Computed values

We ran r²SCAN on SnGe2Si3N8 (Cc, monoclinic) and found that its volume of the unit cell is 672.1 Å³, its number of formula units Z is 4 and its volume per atom is 12.00 Å³.
When Mo2S3Se (Pm, monoclinic) is calculated with PBE+D3(BJ), the volume of the unit cell (12 atoms) is 214.6 Å³.
We ran GGA-PBE on CsRbSn2I6 (cesium rubidium tin iodide) (P4/mmm, tetragonal) and found that its volume of the unit cell is 497.7 Å³ and its number of atoms in the cell is 10.
We ran r²SCAN on Fe4Co4SiGe3 (Cm, monoclinic) (remark: doubtful: this method may have relaxed the cell to another structure than the given one) and found that its volume of the unit cell is 570.0 Å³ and its number of formula units Z is 4.
When CuPt-ordered Ga2AsP (R3m) is calculated with PET-OMat-S (machine-learned potential), the volume of the unit cell (hexagonal axes) is 267.6 Å³ and the number of atoms in the cell is 12.
We ran r2SCAN+rVV10 on Y6InSi2Se3 (C2/m, monoclinic) and found that its volume of the unit cell is 603.4 Å³, its number of atoms in the cell is 24 and its volume per atom is 25.14 Å³.
We ran SevenNet-0+D3(BJ) (machine-learned potential) on C11H20N2O3 (P1, triclinic) and found that its volume of the unit cell (Z = 1) is 291.9 Å³ and its volume per atom is 8.109 Å³.
We ran GGA-PBEsol on LiYS2 (lithium yttrium sulfide) (R-3m, rhombohedral) and found that its volume of the unit cell (hexagonal axes) is 235.4 Å³, its number of formula units Z is 3 and its volume per atom is 19.62 Å³.
When Ba2C3 (Pnnm) is calculated with MACE-MPA-0 (machine-learned potential) (remark: doubtful), the volume of the unit cell is 232.8 Å³ and the number of formula units Z is 2.
When Sn3Ge3N8 (R3, rhombohedral) is calculated with GGA-PBEsol, the volume of the unit cell (hexagonal axes, 42 atoms) is 547.2 Å³.
We ran r²SCAN on La4IrO7 (lanthanum iridium oxide) (C2/m, monoclinic) and found that its volume of the unit cell is 372.7 Å³ and its number of atoms in the cell is 24.
When HgGaAl4Se8 (mercury gallium aluminum selenide) (F-43m, cubic) is calculated with GGA-PBEsol, the volume of the unit cell is 1263 Å³ and the number of atoms in the cell is 56.
We ran r²SCAN on SrMg2N2 (strontium magnesium nitride) (P-3m1, trigonal) and found that its volume of the unit cell (Z = 1) is 71.65 Å³.
When LiAuBr2 (lithium gold bromide) (R-3m, rhombohedral) is calculated with GGA-PBEsol, the volume of the unit cell (hexagonal axes, Z = 3) is 305.7 Å³.
When alpha-zirconium monosilicide (Pnma, orthorhombic) is calculated with r²SCAN, the volume of the unit cell is 141.3 Å³ and the number of atoms in the cell is 8.
We ran r²SCAN on Se6S2 (P21/c, monoclinic) and found that its volume of the unit cell (32 atoms) is 1020 Å³.
When the Ta-Ru-Ni-Ir compound Ta2Ru4NiIr (P4/mmm, tetragonal) is calculated with GGA-PBEsol, the volume of the unit cell (8 atoms) is 112.0 Å³.
We ran PBEsol+D3(BJ) on rhombohedral Sb (R-3m) and found that its volume of the unit cell (hexagonal axes, 6 atoms) is 168.2 Å³.
When VTaC2 (P4/mmm) is calculated with GGA-PBE, the volume of the unit cell is 41.05 Å³ and the number of atoms in the cell is 4.
We ran r²SCAN on CrSiP2 (C2) and found that its volume of the unit cell is 307.2 Å³ and its number of atoms in the cell is 16.
We ran r²SCAN on K3Cu2Br6 (potassium copper bromide) (I4/mmm, tetragonal) and found that its volume of the unit cell is 656.7 Å³ and its number of formula units Z is 2.
We ran r²SCAN on Sc2TiZnN (scandium titanium zinc nitride) (P4/mmm, tetragonal) and found that its volume of the unit cell (Z = 1) is 78.45 Å³.
When TbCo4Au (F-43m) is calculated with GGA-PBEsol, the volume of the unit cell is 324.6 Å³ and the number of formula units Z is 4.
When In2Al2NSb3 (R3m) is calculated with DFT-LDA, the volume of the unit cell (hexagonal axes, Z = 3) is 623.6 Å³ and the volume per atom is 25.98 Å³.
When In3Al2GaSb6 (indium aluminum gallium antimonide) (P31m, trigonal) is calculated with r²SCAN, the volume of the unit cell is 385.6 Å³ and the number of formula units Z is 1.
We ran GGA-PBEsol on Cd2Zn3S3Te2 (R3m, rhombohedral) and found that its volume of the unit cell (hexagonal axes) is 744.9 Å³, its number of formula units Z is 3 and its volume per atom is 24.83 Å³.
We ran GFN1-xTB (tight binding) on Ga3Al4PAs6 (Cm, monoclinic) and found that its volume of the unit cell is 628.7 Å³ and its number of atoms in the cell is 28.
When KGaSnSe4 (potassium gallium tin selenide) (I222, orthorhombic) is calculated with AM05, the volume of the unit cell is 459.2 Å³ and the number of formula units Z is 2.
When Hf3ON (R3m, rhombohedral) is calculated with DFT-LDA, the volume of the unit cell (hexagonal axes) is 198.9 Å³, the number of atoms in the cell is 15 and the volume per atom is 13.26 Å³.
We ran r2SCAN+U on Zn2Ti3O8 (zinc titanium oxide) (P63mc, hexagonal) and found that its volume of the unit cell (26 atoms) is 284.2 Å³ and its volume per atom is 10.93 Å³.
We ran PET-OMat-S (machine-learned potential) on VWO5 (Pmma) and found that its volume of the unit cell (14 atoms) is 164.1 Å³.
We ran r2SCAN+rVV10 on SnMgSe2 (tin magnesium selenide) (P4mm, tetragonal) and found that its volume of the unit cell is 110.1 Å³ and its number of formula units Z is 1.